Simulation summary

Mn6 Sc1 Sn6 (P6/mmm), Zn in dilute solid solution by r2SCAN (remark: it replaces Sn) → solution enthalpy at the solid solubility limit 0.35 eV, solute relaxation volume -4.7 Å³ per solute atom
L12 Ni3Ge (Pm-3m), dilute Ba solute by r2SCAN (remark: it replaces Ge) → solution enthalpy at the solid solubility limit 4.80 eV, solute relaxation volume 16.5 Å³ per solute atom
Ge3 Sc5 (P63/mcm), P in dilute solid solution by r2SCAN (remark: it replaces Ge) → solution enthalpy at the solid solubility limit 0.13 eV, solute relaxation volume -5.5 Å³ per solute atom
rock-salt TaC (Fm-3m), Fe in dilute solid solution by r2SCAN (remark: it replaces Ta) → solution enthalpy at the solid solubility limit 1.32 eV, solute relaxation volume -1.4 Å³ per solute atom, impurity magnetic moment 3.2 μB
Cu4 Ge4 Y3 (Immm), Co in dilute solid solution by r2SCAN (remark: it replaces Cu) → solution enthalpy at the solid solubility limit 0.23 eV, solute relaxation volume -0.7 Å³ per solute atom, impurity magnetic moment 1.7 μB
Ni1 P1 Rh1 (P4/nmm), Sr in dilute solid solution by r2SCAN (remark: it replaces Rh) → solution enthalpy at the solid solubility limit 4.63 eV, solute relaxation volume 17.5 Å³ per solute atom
Si1 Zr2 (I4/mcm), Sb in dilute solid solution by r2SCAN (remark: it replaces Si) → solution enthalpy at the solid solubility limit 0.46 eV, solute relaxation volume 9.8 Å³ per solute atom
B12 Hf1 (Fm-3m), Zn in dilute solid solution by r2SCAN (remark: it replaces Hf) → solution enthalpy at the solid solubility limit 1.89 eV, solute relaxation volume 3.0 Å³ per solute atom
rutile RuO2, Se in dilute solid solution by r2SCAN (remark: it replaces Ru) → solution enthalpy at the solid solubility limit 1.36 eV, solute relaxation volume 0.6 Å³ per solute atom
WC-type TaN, dilute yttrium substituting for tantalum (Y_Ta) by r2SCAN → solution enthalpy at the solid solubility limit 3.02 eV, solute relaxation volume 5.9 Å³ per solute atom
CrB-type YGe (Cmcm), dilute P solute by r2SCAN (remark: it replaces Ge) → solution enthalpy at the solid solubility limit 1.12 eV, solute relaxation volume -2.8 Å³ per solute atom